{"compound": "Ga3As2Sb", "space_group": "Cmc21", "method": "PBEsol", "conventional cell volume (24 atoms) [Å³]": 588.5}
{"compound": "yttrium nickelate", "space_group": "Pnma", "method": "PBEsol", "conventional cell volume [Å³]": 206.2, "number of formula units Z": 4}
{"compound": "Ni3PtO", "space_group": "Pm-3m", "method": "r²SCAN", "conventional cell volume (Z = 1) [Å³]": 56.35, "volume per atom [Å³]": 11.27}
{"compound": "CoFeC4", "space_group": "R-3m", "method": "PBEsol", "conventional cell volume (hexagonal axes, 18 atoms) [Å³]": 138.3}
{"compound": "CrAsSe", "space_group": "P213", "method": "MACE-MPA-0 (machine-learned potential)", "conventional cell volume (12 atoms) [Å³]": 233.1}
{"compound": "TaCuGa2", "space_group": "P4/mmm", "method": "PBEsol", "conventional cell volume (4 atoms) [Å³]": 57.64}
{"compound": "Cs2HgSnPo4", "space_group": "C2", "method": "r2SCAN+rVV10", "conventional cell volume [Å³]": 697.1, "number of atoms in the cell": 16}
{"compound": "CdInO2", "space_group": "R-3m", "method": "r²SCAN", "conventional cell volume (hexagonal axes) [Å³]": 186.7, "number of formula units Z": 3, "volume per atom [Å³]": 15.56}
{"compound": "Mo3Ni11C2", "space_group": "Cmmm", "method": "r²SCAN", "conventional cell volume (Z = 2) [Å³]": 353.6, "volume per atom [Å³]": 11.05}
{"compound": "lutetium oxide iodide", "space_group": "P4/nmm", "method": "MACE-MPA-0+D3(BJ) (machine-learned potential)", "conventional cell volume [Å³]": 131.2, "number of formula units Z": 2}
{"compound": "Pb2SnZn2S5", "space_group": "R3m", "method": "PBEsol", "conventional cell volume (hexagonal axes, 30 atoms) [Å³]": 634.6}
{"compound": "LaY3Ta2Nb2O16", "space_group": "C2", "method": "MACE-MPA-0 (machine-learned potential)", "conventional cell volume [Å³]": 628.9, "number of atoms in the cell": 48}